Simulation summary

Calculations on RbPbRhCl6 in No. 149 with r2SCAN+rVV10 yield a hole mass (in the ab plane) of 6.9 m_e and a hole mass (along c) of 3.2 m_e.

Calculations on indium niobate in No. 12 with r²SCAN yield a hole mass (along b) of 1.4 m_e, a hole mass (at 26° from c) of 5.7 m_e and a hole mass (at 26° from the normal to the bc plane) of 11 m_e.

Calculations on As2Te2Se in R-3m with r2SCAN+rVV10 yield a hole mass (in the ab plane) of 0.32 m_e and a hole mass (along c) of 0.33 m_e.

Calculations on CrVO4-type titanium(III) phosphate with r2SCAN+U yield a hole mass (along c) of 5.2 m_e, a hole mass (along a) of 11 m_e and a hole mass (along b) of 50 m_e.

Calculations on NiFePa2O8 in No. 82 with r2SCAN+U yield a hole mass (in the ab plane) of 1.2 m_e and a hole mass (along c) of 1.1 m_e.

With r²SCAN, we obtain for Ac2O2S in P-3m1 a hole mass (in the ab plane) of 2.5 m_e and a hole mass (along c) of 2.9 m_e.

Calculations on PbY2CdO6 in R3 with r²SCAN yield a hole mass (in the ab plane) of 5.4 m_e and a hole mass (along c) of 3.2 m_e.

Calculations on Cs3Tl3CdBr8 in No. 166 with r2SCAN+rVV10 yield a hole mass (in the ab plane) of 2.2 m_e and a hole mass (along c) of 1.2 m_e.

With r2SCAN+rVV10, we obtain for niobium oxytribromide in No. 113 a hole mass (along c) of 0.83 m_e.

Calculations on YH2Br in P-3m1 with r2SCAN+rVV10 yield a hole mass (in the ab plane) of 0.19 m_e.

Calculations on Tl2AgCo3F12 in No. 166 with r2SCAN+U yield a hole mass (in the ab plane) of 25 m_e and a hole mass (along c) of 8.1 m_e.

With r2SCAN+rVV10, we obtain for Na3Ce2USe6 in No. 12 a hole mass (along a) of 8.0 m_e and a hole mass (along b) of 9.1 m_e.

Calculations on Ca2LaSbO6 in No. 14 with r²SCAN yield a hole mass (at 3° from the normal to the ab plane) of 1.3 m_e, a hole mass (at 3° from a) of 4.5 m_e and a hole mass (along b) of 4.8 m_e.

Calculations on SrMnPuO6 in No. 163 with r²SCAN yield a hole mass (in the ab plane) of 11 m_e.

Calculations on SrLaAgSe3 in No. 62 with r2SCAN+rVV10 yield a hole mass (along b) of 0.40 m_e, a hole mass (along a) of 3.9 m_e and a hole mass (along c) of 4.2 m_e.

Calculations on C2H6K3O8P in P-1 with r2SCAN+rVV10 yield a hole mass (at 14° from b) of 44 m_e.